Simulation summary

According to r²SCAN, AgScP₂O₇ (C2, #5) has an energy above hull of 15 meV/atom, a cohesive energy of 5.56 eV/atom and a density of 4.08 g/cm³.
According to r2SCAN+rVV10, Mn₃Si₂Te₆ (P3̄1c, #163) has a formation energy of -0.33 eV/atom.